First-principles data

compound & method & remark & result \\
\hline
tetragonal ZnSiAs₂ (110)/tetragonal Ga₂AsP (100) [zincblende (110)] & r2SCAN+rVV10 & not checked against measurements & band offset VBM(ZnSiAs₂) − VBM(Ga₂AsP) 0.07 eV; band offset CBM(ZnSiAs₂) − CBM(Ga₂AsP) 0.01 eV \\
hexagonal LiO (112̄0)/rhombohedral LiTaO₃ (112̄0) & r2SCAN+rVV10 with HSE06 band edges & - & band offset VBM(LiO) − VBM(LiTaO₃) 0.79 eV; band offset CBM(LiO) − CBM(LiTaO₃) -0.10 eV \\
cubic AlP (100)/tetragonal ZnGa₂Se₄ (100) & r2SCAN+rVV10 with HSE06 band edges & - & band offset VBM(AlP) − VBM(ZnGa₂Se₄) -0.35 eV; band offset CBM(AlP) − CBM(ZnGa₂Se₄) -0.51 eV \\
orthorhombic antiperovskite Sr₃SiO (001)/cubic Ge (110), coincidence cell 2 & r2SCAN+rVV10 with HSE06 band edges & - & band offset VBM(Sr₃SiO) − VBM(Ge) 0.0840 eV; band offset CBM(Sr₃SiO) − CBM(Ge) 0.0962 eV \\
Cmc21 K2Se3(010) on R-3m NaHoS2(10-14) & r2SCAN+rVV10 with HSE06 band edges & 4f levels left out & band offset VBM(K₂Se₃) − VBM(NaHoS₂) 0.579 eV; band offset CBM(K₂Se₃) − CBM(NaHoS₂) -1.05 eV \\
chalcopyrite ZnSnSb₂ (100)/cubic InSb (100), coincidence cell 2 & r2SCAN+rVV10 with dielectric-dependent hybrid r2SCAN band edges & not checked against measurements & band offset VBM(ZnSnSb₂) − VBM(InSb) 0.08 eV; band offset CBM(ZnSnSb₂) − CBM(InSb) 0.34 eV \\
orthorhombic ThS₂ (100)/cubic BaSnO₃ (100) & r2SCAN+rVV10 with HSE06 band edges & - & band offset VBM(ThS₂) − VBM(BaSnO₃) -0.190 eV; band offset CBM(ThS₂) − CBM(BaSnO₃) -1.13 eV \\
TiO₂ (100) [P4₂/mnm]/tetragonal SnO₂ (101) & r2SCAN+rVV10 with HSE06 band edges & - & band offset VBM(TiO₂) − VBM(SnO₂) 0.376 eV; band offset CBM(TiO₂) − CBM(SnO₂) 0.898 eV \\
Fm-3m Na2O(111) on I4/mcm TlInSe2(110) & r2SCAN+rVV10 with HSE06 band edges & - & band offset VBM(Na₂O) − VBM(TlInSe₂) -0.999 eV; band offset CBM(Na₂O) − CBM(TlInSe₂) 1.64 eV \\
chalcopyrite ZnSnSb₂ (100)/chalcopyrite CuAlTe₂ (001), coincidence cell 2 & r2SCAN+rVV10 & not checked against measurements & band offset VBM(ZnSnSb₂) − VBM(CuAlTe₂) 0.12 eV; band offset CBM(ZnSnSb₂) − CBM(CuAlTe₂) -1.38 eV \\
cubic Si (110)/rhombohedral KPrO₂ (101̄4) & r2SCAN+rVV10 with HSE06 band edges & 4f levels left out & band offset VBM(Si) − VBM(KPrO₂) 1.77 eV; band offset CBM(Si) − CBM(KPrO₂) -2.14 eV \\
post-perovskite CaPtO₃ (110)/orthorhombic Y₃TaO₇ (100), coincidence cell 2 & r2SCAN+rVV10 with HSE06 band edges & - & band offset VBM(CaPtO₃) − VBM(Y₃TaO₇) 0.711 eV; band offset CBM(CaPtO₃) − CBM(Y₃TaO₇) -1.25 eV \\